Computed values

Zr4Ta2Ge3C3 (space group C2/c) was studied in r²SCAN, where its principal component of the electric field gradient at the tantalum site equals 3.66 ×10²¹ V/m², its EFG asymmetry (Ta) equals 0.33, its magnitude of the Ta quadrupole coupling constant equals 281 MHz and its highest pure quadrupole resonance frequency of tantalum equals 59.5 MHz. Ca2Zn7In intermetallic (space group P-4m2) was studied in r²SCAN, where its principal component of the electric field gradient at the calcium site equals 1.08 ×10²¹ V/m², its EFG asymmetry (Ca) equals 0.22, its magnitude of the Ca quadrupole coupling constant equals 1.07 MHz, its highest pure quadrupole resonance frequency of calcium equals 0.227 MHz, its principal component of the electric field gradient at the indium site equals -5.09 ×10²¹ V/m² and its EFG asymmetry (In) equals 0.00. Within r²SCAN, Sr2Pd4Zn5 intermetallic (space group Fmmm) is found to have a principal component of the electric field gradient at the strontium site of 8.68 ×10²¹ V/m², an EFG asymmetry (Sr) of 0.02, a magnitude of the Sr quadrupole coupling constant of 64.0 MHz, a highest pure quadrupole resonance frequency of strontium of 10.7 MHz, a principal component of the electric field gradient at the palladium site of -1.67 ×10²¹ V/m² and an EFG asymmetry (Pd) of 0.12. Within r²SCAN, Sr2AcAlO5 (space group I4/mcm) is found to have a principal component of the electric field gradient at the strontium site of -7.12 ×10²¹ V/m², an EFG asymmetry (Sr) of 0.07, a magnitude of the Sr quadrupole coupling constant of 52.5 MHz, a highest pure quadrupole resonance frequency of strontium of 8.74 MHz, a principal component of the electric field gradient at the aluminum site of -0.76 ×10²¹ V/m² and an EFG asymmetry (Al) of 0.00. Within r2SCAN+rVV10, C9H6BrClO (space group P2_1/c) is found to have a principal component of the electric field gradient at the oxygen site of -16.5 ×10²¹ V/m², an EFG asymmetry (O) of 0.23, a magnitude of the O quadrupole coupling constant of 10.2 MHz, a highest pure quadrupole resonance frequency of oxygen of 3.04 MHz, a principal component of the electric field gradient at the bromine site of 74.6 ×10²¹ V/m² and an EFG asymmetry (Br) of 0.04. C6H8N2S4 (space group P2_1/c) was studied in r2SCAN+rVV10, where its principal component of the electric field gradient at the nitrogen site equals -7.55 ×10²¹ V/m², its EFG asymmetry (N) equals 0.83, its magnitude of the N quadrupole coupling constant equals 3.73 MHz and its highest pure quadrupole resonance frequency of nitrogen equals 3.57 MHz. Within r²SCAN, VMn2Ni9 intermetallic (space group P4/mmm) is found to have a principal component of the electric field gradient at the vanadium site of 0.29 ×10²¹ V/m², an EFG asymmetry (V) of 0.00, a magnitude of the V quadrupole coupling constant of 0.371 MHz, a highest pure quadrupole resonance frequency of vanadium of 0.079 MHz, a principal component of the electric field gradient at the manganese site of 0.17 ×10²¹ V/m² and an EFG asymmetry (Mn) of 0.00. YZrZn10 intermetallic (space group Pmmm) was studied in r²SCAN, where its principal component of the electric field gradient at the yttrium site equals 2.27 ×10²¹ V/m², its EFG asymmetry (Y) equals 0.64, its principal component of the electric field gradient at the zirconium site equals 3.34 ×10²¹ V/m², its EFG asymmetry (Zr) equals 0.30, its magnitude of the Zr quadrupole coupling constant equals 14.2 MHz and its highest pure quadrupole resonance frequency of zirconium equals 4.19 MHz. Within r²SCAN, YTa(PO4)2(SO4) (space group Cc) is found to have a principal component of the electric field gradient at the sulfur site of -2.82 ×10²¹ V/m², an EFG asymmetry (S) of 0.34, a magnitude of the S quadrupole coupling constant of 4.73 MHz and a highest pure quadrupole resonance frequency of sulfur of 2.41 MHz. orthorhombic LaCu6 was studied in r²SCAN, where its principal component of the electric field gradient at the lanthanum site equals 1.40 ×10²¹ V/m², its EFG asymmetry (La) equals 0.01, its magnitude of the La quadrupole coupling constant equals 6.96 MHz and its highest pure quadrupole resonance frequency of lanthanum equals 1.49 MHz. SrTeSe2 (space group Cmc2_1) was studied in r2SCAN+rVV10, where its principal component of the electric field gradient at the selenium site equals 45.8 ×10²¹ V/m² and its EFG asymmetry (Se) equals 0.08. Within r²SCAN, Y2Pd2Al intermetallic (space group C2/c) is found to have a principal component of the electric field gradient at the aluminum site of -1.16 ×10²¹ V/m², an EFG asymmetry (Al) of 0.37, a magnitude of the Al quadrupole coupling constant of 4.12 MHz and a highest pure quadrupole resonance frequency of aluminum of 1.20 MHz. C15H6CuN7S (space group Pmn2_1) was studied in r2SCAN+rVV10, where its principal component of the electric field gradient at the copper site equals 3.65 ×10²¹ V/m², its EFG asymmetry (Cu) equals 0.60, its magnitude of the Cu quadrupole coupling constant equals 19.4 MHz, its highest pure quadrupole resonance frequency of copper equals 10.3 MHz, its principal component of the electric field gradient at the sulfur site equals 21.6 ×10²¹ V/m² and its EFG asymmetry (S) equals 0.22. Within r²SCAN, Sc3HfZr2 intermetallic (space group Pmmn) is found to have a principal component of the electric field gradient at the hafnium site of -8.06 ×10²¹ V/m², an EFG asymmetry (Hf) of 0.57, a magnitude of the Hf quadrupole coupling constant of 657 MHz, a highest pure quadrupole resonance frequency of hafnium of 136 MHz, a principal component of the electric field gradient at the zirconium site of -3.73 ×10²¹ V/m² and an EFG asymmetry (Zr) of 0.66. BaMg2Sn2 intermetallic (space group I4/mmm) was studied in r²SCAN, where its principal component of the electric field gradient at the barium site equals 4.60 ×10²¹ V/m², its EFG asymmetry (Ba) equals 0.00, its magnitude of the Ba quadrupole coupling constant equals 26.2 MHz, its highest pure quadrupole resonance frequency of barium equals 13.1 MHz, its principal component of the electric field gradient at the magnesium site equals -0.30 ×10²¹ V/m² and its EFG asymmetry (Mg) equals 0.00. Within r2SCAN+rVV10, AuF2 (gold fluoride) (space group Cmce) is found to have a principal component of the electric field gradient at the fluorine site of 18.5 ×10²¹ V/m² and an EFG asymmetry (F) of 0.32. Sr2LaIr intermetallic (space group Amm2) was studied in r2SCAN+rVV10, where its principal component of the electric field gradient at the lanthanum site equals 10.1 ×10²¹ V/m², its EFG asymmetry (La) equals 0.31, its magnitude of the La quadrupole coupling constant equals 50.3 MHz and its highest pure quadrupole resonance frequency of lanthanum equals 10.7 MHz. Within r2SCAN+U, BaMo2(P2O7)2 (space group C2/c) is found to have a principal component of the electric field gradient at the barium site of 10.4 ×10²¹ V/m², an EFG asymmetry (Ba) of 0.08, a magnitude of the Ba quadrupole coupling constant of 59.6 MHz and a highest pure quadrupole resonance frequency of barium of 29.8 MHz. Within r²SCAN, CaPbCr2O8 (calcium lead chromium oxide) (space group P-3m1) is found to have a principal component of the electric field gradient at the calcium site of -3.17 ×10²¹ V/m², an EFG asymmetry (Ca) of 0.00, a magnitude of the Ca quadrupole coupling constant of 3.12 MHz, a highest pure quadrupole resonance frequency of calcium of 0.669 MHz, a principal component of the electric field gradient at the lead site of -26.6 ×10²¹ V/m² and an EFG asymmetry (Pb) of 0.00. Within r²SCAN, MgCoIn4 intermetallic (space group I4/mcm) is found to have a principal component of the electric field gradient at the magnesium site of -1.86 ×10²¹ V/m², an EFG asymmetry (Mg) of 0.00, a magnitude of the Mg quadrupole coupling constant of 8.95 MHz, a highest pure quadrupole resonance frequency of magnesium of 2.69 MHz, a principal component of the electric field gradient at the cobalt site of 5.46 ×10²¹ V/m² and an EFG asymmetry (Co) of 0.00. Within r²SCAN, SrCa2PdPt8 intermetallic (space group R-3m) is found to have a principal component of the electric field gradient at the strontium site of 8.17 ×10²¹ V/m², an EFG asymmetry (Sr) of 0.00, a magnitude of the Sr quadrupole coupling constant of 60.2 MHz, a highest pure quadrupole resonance frequency of strontium of 10.0 MHz, a principal component of the electric field gradient at the calcium site of 0.29 ×10²¹ V/m² and an EFG asymmetry (Ca) of 0.00. Within r2SCAN+rVV10, La4SnBiTe2 (lanthanum tin bismuth telluride) (space group P2/m) is found to have a principal component of the electric field gradient at the tin site of 1.73 ×10²¹ V/m², an EFG asymmetry (Sn) of 0.18, a principal component of the electric field gradient at the bismuth site of 5.01 ×10²¹ V/m², an EFG asymmetry (Bi) of 0.52, a magnitude of the Bi quadrupole coupling constant of 51.1 MHz and a highest pure quadrupole resonance frequency of bismuth of 8.33 MHz. Fe2Co4Zn2C (iron cobalt zinc carbide) (space group I4/mmm) was studied in r²SCAN, where its principal component of the electric field gradient at the iron site equals -5.11 ×10²¹ V/m², its EFG asymmetry (Fe) equals 0.00, its principal component of the electric field gradient at the cobalt site equals 4.37 ×10²¹ V/m², its EFG asymmetry (Co) equals 0.18, its magnitude of the Co quadrupole coupling constant equals 44.3 MHz and its highest pure quadrupole resonance frequency of cobalt equals 9.47 MHz. Within r2SCAN+rVV10, La3CuGeSe7 (space group P6_3) is found to have a principal component of the electric field gradient at the lanthanum site of -7.62 ×10²¹ V/m², an EFG asymmetry (La) of 0.88, a magnitude of the La quadrupole coupling constant of 38.0 MHz, a highest pure quadrupole resonance frequency of lanthanum of 7.45 MHz, a principal component of the electric field gradient at the copper site of 6.88 ×10²¹ V/m² and an EFG asymmetry (Cu) of 0.00. YCrPaO6 (space group P312) was studied in r²SCAN, where its principal component of the electric field gradient at the yttrium site equals 7.95 ×10²¹ V/m², its EFG asymmetry (Y) equals 0.00, its principal component of the electric field gradient at the chromium site equals 8.88 ×10²¹ V/m², its EFG asymmetry (Cr) equals 0.00, its magnitude of the Cr quadrupole coupling constant equals 32.2 MHz and its highest pure quadrupole resonance frequency of chromium equals 16.1 MHz. Within r²SCAN, A15 Nb3In is found to have a principal component of the electric field gradient at the niobium site of 8.28 ×10²¹ V/m², an EFG asymmetry (Nb) of 0.00, a magnitude of the Nb quadrupole coupling constant of 64.1 MHz, a highest pure quadrupole resonance frequency of niobium of 10.7 MHz and a principal component of the electric field gradient at the indium site of 0.00 ×10²¹ V/m². AgCuOsCl6 (silver copper osmium chloride) (space group P-31c) was studied in r²SCAN, where its principal component of the electric field gradient at the chlorine site equals -14.2 ×10²¹ V/m², its EFG asymmetry (Cl) equals 0.98, its magnitude of the Cl quadrupole coupling constant equals 28.1 MHz and its highest pure quadrupole resonance frequency of chlorine equals 16.1 MHz. Within r2SCAN+rVV10, AgGa2Te4 (silver gallium telluride) (space group P-42m) is found to have a principal component of the electric field gradient at the tellurium site of 16.6 ×10²¹ V/m² and an EFG asymmetry (Te) of 0.80. Gd3IrGa2AlGe2 (space group Amm2) was studied in r²SCAN, where its principal component of the electric field gradient at the gallium site equals -9.70 ×10²¹ V/m², its EFG asymmetry (Ga) equals 0.35, its magnitude of the Ga quadrupole coupling constant equals 40.1 MHz, its highest pure quadrupole resonance frequency of gallium equals 20.5 MHz, its principal component of the electric field gradient at the aluminum site equals -3.59 ×10²¹ V/m² and its EFG asymmetry (Al) equals 0.31. Hf2BTe (space group R-3m) was studied in r²SCAN, where its principal component of the electric field gradient at the hafnium site equals 5.95 ×10²¹ V/m², its EFG asymmetry (Hf) equals 0.00, its magnitude of the Hf quadrupole coupling constant equals 485 MHz, its highest pure quadrupole resonance frequency of hafnium equals 104 MHz, its principal component of the electric field gradient at the boron site equals 0.10 ×10²¹ V/m² and its EFG asymmetry (B) equals 0.00. Within r²SCAN, BaCN2 (space group Pnma) is found to have a principal component of the electric field gradient at the barium site of -7.39 ×10²¹ V/m², an EFG asymmetry (Ba) of 0.45, a magnitude of the Ba quadrupole coupling constant of 42.2 MHz, a highest pure quadrupole resonance frequency of barium of 21.8 MHz, a principal component of the electric field gradient at the carbon site of -3.98 ×10²¹ V/m² and an EFG asymmetry (C) of 0.03. Within r²SCAN, Cs3(BF4)F2 (space group Cmc2_1) is found to have a principal component of the electric field gradient at the boron site of -0.058 ×10²¹ V/m², an EFG asymmetry (B) of 0.66, a magnitude of the B quadrupole coupling constant of 0.056 MHz and a highest pure quadrupole resonance frequency of boron of 0.030 MHz.